SrCu2Cd [R-3m] / N12 / volume of the conventional unit cell (hexagonal axes, 12 atoms): 269.3 Å³
Rb2KNbO4 [I-42m] / PBE0 / volume of the conventional unit cell: 379.1 Å³ / number of atoms in the cell: 16 / volume per atom: 23.70 Å³
Li3Ge [Fm-3m] / GGA-PBEsol / volume of the conventional unit cell (Z = 4): 233.8 Å³
potassium sulphate [Pnma] / B3LYP / volume of the conventional unit cell (28 atoms): 456.7 Å³
Cu2HgSiTe3S [Cm] / r2SCAN+rVV10 / volume of the conventional unit cell (Z = 2): 404.3 Å³
Cs3AuTe [P63/mmc] / PET-OMat-S (machine-learned potential) / volume of the conventional unit cell: 674.9 Å³ / number of atoms in the cell: 10
In3PAsSb [Cm] / r²SCAN / volume of the conventional unit cell (12 atoms): 355.0 Å³
TiSiC2 [Cm] / SevenNet-0 (machine-learned potential) / volume of the conventional unit cell: 280.8 Å³ / number of atoms in the cell: 24
Zn2Ni3SbO8 [P4332] / r²SCAN / volume of the conventional unit cell (56 atoms): 596.4 Å³ / volume per atom: 10.65 Å³
Al3GaN2As2 [Fmm2] / GGA-PBEsol / volume of the conventional unit cell: 506.6 Å³ / number of atoms in the cell: 32
YZn4Ga [Cmmm] / GGA-PBEsol / volume of the conventional unit cell: 198.9 Å³ / number of formula units Z: 2
Zr3Pt2Si4 [C2/m] / GGA-PBEsol / volume of the conventional unit cell (18 atoms): 296.1 Å³
C12H13BN8 [P21] / r2SCAN+rVV10 / volume of the conventional unit cell (Z = 2): 629.7 Å³ / volume per atom: 9.260 Å³
calcium hexafluoroplumbate [Fm-3m] / r2SCAN0 / volume of the conventional unit cell (Z = 4): 629.4 Å³
RbScO2 [P63/mmc] / r²SCAN / volume of the conventional unit cell: 117.0 Å³ / number of formula units Z: 2
Ba2PI [R-3m] / BLYP+D3(BJ) / volume of the conventional unit cell (hexagonal axes, Z = 3): 477.1 Å³
HfTa2WO10 [P4mm] / CHGNet 0.3.0 (machine-learned potential) / volume of the conventional unit cell (14 atoms): 207.2 Å³
In7N2P3As2 [Cm] / GGA-PBEsol / volume of the conventional unit cell: 636.3 Å³ / number of atoms in the cell: 28
BaMgCu5P2 [P4/mmm] / MACE-MPA-0 (machine-learned potential) / volume of the conventional unit cell: 153.6 Å³ / number of formula units Z: 1
KTiS2 [R3m] / GGA-PBEsol / volume of the conventional unit cell (hexagonal axes, Z = 3): 237.3 Å³
Mg3Pt3Zn2 [Immm] / GGA-PBEsol / volume of the conventional unit cell: 240.7 Å³ / number of formula units Z: 2 / volume per atom: 15.04 Å³
CuInO3 [R3m] / r2SCAN+D4 / volume of the conventional unit cell (hexagonal axes, Z = 3): 167.7 Å³ / volume per atom: 11.18 Å³
Hf2AuAl3 [R-3m] / vdW-DF-cx / volume of the conventional unit cell (hexagonal axes): 308.0 Å³ / number of formula units Z: 3
PdPtGe [P63mc] / GGA-PBEsol / volume of the conventional unit cell (Z = 2): 93.82 Å³